Simulation summary

Nb5Mo4Ir [P4/mmm] by DFT (r2SCAN) → unscreened intraband plasma energy 4.97 eV, minimum Drude plasma frequency over polarization directions 4.18 eV, lowest plasmon energy ħω_pl 11.21 eV, LSPR quality factor −ε′/ε″ (λ = 633 nm) 0.31, total solar absorptance of an opaque surface 33 %, visible light transmittance of a 10 nm film 17 %
monoclinic Zn2TeF8 [C2/m] by DFT (r2SCAN) → m_e* 1.40 mₑ
orthorhombic plutonium aluminum silicide PuAl2Si2 [Imma] by DFT (r2SCAN) → unscreened intraband plasma energy 1.71 eV, minimum Drude plasma frequency over polarization directions 0.72 eV, lowest plasmon energy ħω_pl 16.76 eV, LSPR quality factor −ε′/ε″ (λ = 633 nm) 0.02, total solar absorptance of an opaque surface 38 %, visible light transmittance of a 10 nm film 14 %
NaCuHgSnTe4 [I-4] by DFT (r2SCAN) → mean atomic volume 33.9 A^3/atom
orthorhombic hafnium chromium silicide HfCrSi [Pnma] by DFT (r2SCAN) → largest on-site spin moment (sphere-integrated) 2.52 μ_B, E(best non-AM order) − E(best AM order) -322 meV per magnetic atom
monoclinic cesium bismuth nitride CsBiN [C2/m] by r2SCAN+rVV10 → interband contribution to ε_2 at 0.5 eV 19, interband contribution to ε_2 at 0.75 eV 14, interband contribution to ε_2 at 1 eV 12, interband contribution to ε_2 at 1.25 eV 10, interband contribution to ε_2 at 1.5 eV 8.3, interband contribution to ε_2 at 2 eV 6.9
orthorhombic barium strontium tantalum oxide BaSrTa2O7 [Immm], free holes by r2SCAN+SOC → Seebeck coefficient at 900 K and a carrier concentration of 1e+18 cm⁻³ 769 μV K⁻¹, Seebeck coefficient at 900 K and a carrier concentration of 1e+19 cm⁻³ 571 μV K⁻¹, Seebeck coefficient at 900 K and a carrier concentration of 1e+20 cm⁻³ 373 μV K⁻¹, Seebeck coefficient at 900 K and a carrier concentration of 1e+21 cm⁻³ 182 μV K⁻¹
Mg2Ge(111) on top of Sb2Se3(100) by r2SCAN+rVV10 → work of separation 0.453 J/m², closest atomic contact across the interface 2.59 Å, interface dipole potential step ΔV -0.800 eV
tetragonal intermetallic CaHfNi2 [P4/mmm] by DFT (r2SCAN) → interband contribution to ε_2 at 0.5 eV 45, interband contribution to ε_2 at 0.75 eV 51, interband contribution to ε_2 at 1 eV 41, interband contribution to ε_2 at 1.25 eV 21, interband contribution to ε_2 at 1.5 eV 13, interband contribution to ε_2 at 2 eV 13
interface between NbIr3 and GaP(001) by r2SCAN with HSE06 band edges (remark: this method failed its lab check) → Schottky barrier Φ_n 0.87 eV, Schottky barrier Φ_p 1.37 eV
Pd6In2B [P4/mmm] by DFT (r2SCAN) → resistivity–mean free path product along the worst axis 22.3 ×10⁻¹⁶ Ω m²
V6GaAl [Amm2] by DFT (r2SCAN) → B_0 154 GPa
monoclinic intermetallic Au2GaSn8 [C2/m] by DFT (r2SCAN) → 450 nm reflectance 74 %, 550 nm reflectance 78 %, 633 nm reflectance 81 %, 650 nm reflectance 81 %
orthorhombic Ag2SnTeSe2 [Cmc21] by r2SCAN+rVV10 → averaged Ag self-IFC 49 N/m, averaged Sn self-IFC 163 N/m, averaged Te self-IFC 101 N/m, averaged Se self-IFC 114 N/m
rhombohedral BP (boron monophosphide) [R-3m], at 300 K by DFT (r2SCAN) → median MFP of heat-carrying phonons 300 nm, κ-weighted median phonon speed 6.4 km/s, median τ_ph (heat carriers) 50 ps
monoclinic sodium lithium platinum oxide Na2LiPt2O6 [C2/m] by DFT (r2SCAN) → g(E_F) 0.53 per eV per atom